Simulation summary

tetragonal Ba2HfS4(001)/tetragonal SnO2(100) heterojunction by r2SCAN+rVV10 with HSE06 band edges -> valence band offset ΔE_v (positive if lower in SnO2) 1.79 eV, conduction band offset ΔE_c (positive if lower in SnO2) 0.559 eV
cubic BaO(100)/cubic GeTe(100) heterojunction by r2SCAN+rVV10 with HSE06 band edges -> valence band offset ΔE_v (positive if lower in GeTe) -1.95 eV, conduction band offset ΔE_c (positive if lower in GeTe) 1.00 eV
Fm-3m NaF(100) on P63/mmc WSe2(0001) by r2SCAN+rVV10 with HSE06 band edges -> valence band offset ΔE_v (positive if lower in WSe2) -3.46 eV, conduction band offset ΔE_c (positive if lower in WSe2) 3.96 eV
cubic GaAs(110)/B1 MgO(100) heterojunction by r2SCAN+rVV10 with HSE06 band edges -> valence band offset ΔE_v (positive if lower in MgO) 1.41 eV, conduction band offset ΔE_c (positive if lower in MgO) -3.98 eV [expt.: the interface of GaAs with MgO: valence band offset 4.2 eV (GaAs's edge is the higher, n-type GaAs); the interface of MgO with GaAs: conduction band offset 2.2 eV (in size, (001) face, MgO on GaAs(001), photoemission)]